Simulation summary

crystal, symmetry, case, functional, remark, result
Ga₃FeY, Pm3̄m, -, r2SCAN meta-GGA, -, volume 17.2 Å³ per atom
WRb₂Br₂Cl₄, I4/mmm, -, r²SCAN+U+rVV10 shifted to the HSE06 gap, -, refractive index at 589 nm (across c) 2.04; refractive index at 589 nm (along c) 2.00
MoWTe₄, Cmm2, -, HSE06 + SOC, -, undoped conductivity over relaxation time (600 K) 0.00025 ×10¹⁸ per Ω m s; undoped conductivity over relaxation time (900 K) 0.015 ×10¹⁸ per Ω m s
Ni₃Y₄Si, Pmm2, -, r2SCAN meta-GGA, -, width of hyperbolic range 0.00 eV; mean interband ε2 from 800 to 2500 nm 38
vanadium phosphide (101̄0) deposited on cubic tantalum nitride (100), -, -, r²SCAN+rVV10, -, work of separation 2.39 J/m²; shortest distance across 2.48 Å; contact potential 1.78 eV
Mo₆SrSe₄S₄, P1, -, r2SCAN meta-GGA, -, bulk modulus 62 GPa
Ir₂Rh₇La₃, R3̄m, -, r2SCAN meta-GGA, -, resistivity times mean free path along worst axis 15.4 ×10⁻¹⁶ Ω m²
Ru₇ScZr, Cm, -, SevenNet-l3i5 (machine-learned potential), without LO-TO splitting, highest zone-center phonon frequency 309 cm⁻¹
Fe₂Ac₂Si₂C, C2/m, -, r2SCAN meta-GGA, -, states at Fermi level with spin-orbit coupling 0.19 per eV per atom
AgRb₂Br₃, Pnma, "Pb replacing Ag, 1 of 8 replaced", DFT (PBEsol), doubtful, net spin moment of the cell 0.251 μB; largest spin moment on one atom 0.095 μB
AuNa₄RbP₂, R3̄m, -, MS2, -, calculated band gap 0.78 eV
sodalite-type Al₆Ca₄O₁₂Te, -, at T = 300 K, r2SCAN meta-GGA, -, median speed (heat carriers) 2.4 km/s